## TaMoSi2As2 [P4mm]
PBEsol+DMFT results
Sommerfeld coefficient γ: 5.718 mJ/(mol K²)